Calculated properties

Crystal & Symmetry & System & Functional & Remark & Result \\
\hline
monoclinic Co$_2$P$_2$O$_7$ & P2$_1$/c, #14 & - & r2SCAN+U & - & shear modulus 55.6 GPa; Young's modulus 144 GPa; Poisson ratio 0.30; density 4.09 g/cm³; hydrostatic bulk modulus 116 GPa; universal anisotropy index 0.87 \\
tetragonal Ti$_2$IrPd$_2$PtAl$_2$ & P-4m2, #115 & - & DFT (r2SCAN) & - & mean Bader charge (Ti) 1.57 e; mean Bader charge (Ir) -2.37 e; mean Bader charge (Pd) -1.14 e; mean Bader charge (Pt) -2.19 e; mean Bader charge (Al) 1.85 e \\
triclinic Pb$_3$Zn$_3$Te$_4$Se$_2$ & P1, #1 & - & optB88-vdW & - & volume 32.9 Å³ per atom \\
CuAuIn4 & P4/mmm & - & DFT (r2SCAN) & - & resistivity from phonons at 300 K (in the basal plane) 6.889 μΩ cm; resistivity from phonons at 300 K (along c) 7.254 μΩ cm; electron-phonon coupling constant λ 0.353; electrons' mean free path at 300 K 16.68 nm \\
SrCaGa4O8 & Imm2 & - & DFT (r2SCAN) & - & bulk over shear modulus 2.18; longitudinal sound speed 5.63 km/s; transverse sound speed 3.00 km/s; mean sound speed 3.36 km/s; Debye temperature 420 K; minimum lattice thermal conductivity 1.1 W/(m K) \\
orthorhombic MgCdHf$_2$O$_6$ & Amm2, #38 & - & hybrid DFT (HSE06) & doubtful: it includes the strain energy of another functional's geometry & energy of mixing from CdHfO3 and MgHfO3 in the Cmcm structure 7.668 meV/atom \\
monoclinic GaAl$_2$P$_3$ & Cc, #9 & - & DFT (r2SCAN) & - & bulk modulus 89 GPa \\
orthorhombic BaSiN$_2$ & Cmce, #64 & N-site vacancy (VN), Wyck. 8f, x/a = 0, y/b = 0.1, z/c = 0.42 & r2SCAN with HSE06 band edges & - & zero phonon line (hole capture at charge 0) 2.99 eV; relaxation energy (hole capture at charge 0) 0.89 eV; mean phonon energy (hole capture at charge 0) 58 meV; lower bound on the Huang Rhys factor (hole capture at charge 0) 15.4; classical barrier to nonradiative capture (hole capture at charge 0) 1.24 eV; emission peak if radiative (hole capture at charge 0) 2.10 eV \\
triclinic TmWO$_4$Cl & P-1, #2 & - & DFT (r2SCAN) & - & formation energy -2.86 eV per atom \\
monoclinic Pb$_3$Ga$_{10}$GeO$_{20}$ & C2/m, #12 & - & DFT (r2SCAN) & without LO-TO splitting & highest zone-center phonon 794 cm⁻¹ \\
monoclinic Rb$_2$RhF$_8$ & C2/m, #12 & - & DFT (r2SCAN) & - & electron density of states mass 41 m_e; effective density of conduction states at 300 K 6.5e+21 per cm³; distance to the next conduction band of its spin 0.00 eV; hole density of states mass 24 m_e; distance to the next valence band of its spin 0.20 eV \\
trigonal Ac(OH)S & P3m1, #156 & - & DFT (r2SCAN) & - & formation energy -2.29 eV per atom \\